First-principles data

AuLa2Se (#63) by r²SCAN+rVV10 → ΔE_hull 39 meV atom⁻¹, cohesive energy per atom 5.28 eV/atom, DOS at the Fermi level 0.58 per eV per atom, Sommerfeld constant without mass enhancement 5.44 mJ/(mol K²), mass per unit volume 8.20 g/cm³, heat of formation with spin-orbit effects included -1.547 eV/atom
NiLa2 (#12) by r²SCAN → ΔE_hull 17 meV atom⁻¹, cohesive energy per atom 4.37 eV/atom, DOS at the Fermi level 0.91 per eV per atom, Sommerfeld constant without mass enhancement 6.45 mJ/(mol K²), mass per unit volume 6.60 g/cm³
Ni2HfSi2 (#139), uniaxially strained by -0.5% along [110] by PBEsol+DMFT → γ 5.685 mJ/(mol K²)
Ni2PtGe4 (R-3m) by r²SCAN → ΔE_hull 27 meV atom⁻¹, cohesive energy per atom 4.63 eV/atom, DOS at the Fermi level 0.31 per eV per atom, Sommerfeld constant without mass enhancement 5.11 mJ/(mol K²), mass per unit volume 9.37 g/cm³, heat of formation with spin-orbit effects included -0.262 eV/atom
NbCoB4 (P6/mmm) by r²SCAN → ΔE_hull 123 meV atom⁻¹, cohesive energy per atom 6.37 eV/atom, DOS at the Fermi level 0.22 per eV per atom, Sommerfeld constant without mass enhancement 3.06 mJ/(mol K²), mass per unit volume 6.63 g/cm³
CaTi2O4 (Cmcm), +0.5% biaxial strain in the (001) plane by PBEsol+DMFT → γ 10.906 mJ/(mol K²)
ScY3O6 (#206) by harmonic phonons in HSE06 (as a correction to r²SCAN's) → lattice vibrational entropy at 298 K from HSE06 harmonic phonons 187 J/(mol K), heat capacity at 298 K in the harmonic approximation (HSE06) 198 J/(mol K), HSE06 ratio of the top to the bottom of the first phonon gap (1 if gapless) 1.06, HSE06 highest zone-center phonon frequency without the non-analytical correction 608 cm^-1, wavenumber of the largest imaginary mode at the HSE06 level (written as negative, 0 if absent) 0 cm^-1, lowest HSE06 optical phonon frequency at Γ (negative if imaginary) 127 cm^-1
Rh8Ru (#139) by PBEsol+DMFT → γ 29.043 mJ/(mol K²)
MoNb (#221), double counting: fixed, kelvin: 600 by PBEsol+DMFT at 600 K with a fixed double counting, paramagnetic → PM-state E_gap (DMFT) 0.0 eV, DMFT mass enhancement 1/Z 1.08, DMFT Sommerfeld coefficient per mole of formula units 3.0 mJ/(mol K²), largest long-lived local moment along one axis in paramagnetic DMFT 0.10 μB, largest DMFT instantaneous local moment m_inst along the spin quantisation axis 1.75 μB [experimental value: Nb0.5Mo0.5 (alloy, bcc, Im-3m): Sommerfeld coefficient = 2.01 mJ/(mol K²)]
Ni2CaSiAs (#107) by PBEsol+DMFT → γ 8.570 mJ/(mol K²)
Pd4Au3Sn (I4/mmm) by r²SCAN → ΔE_hull 14 meV atom⁻¹, cohesive energy per atom 4.02 eV/atom, DOS at the Fermi level 0.37 per eV per atom, Sommerfeld constant without mass enhancement 6.96 mJ/(mol K²), mass per unit volume 14.32 g/cm³, heat of formation with spin-orbit effects included -0.283 eV/atom
Pd2LaBa (#11) by r²SCAN → ΔE_hull 0.0 meV atom⁻¹, cohesive energy per atom 4.26 eV/atom, DOS at the Fermi level 0.63 per eV per atom, Sommerfeld constant without mass enhancement 5.96 mJ/(mol K²), mass per unit volume 7.20 g/cm³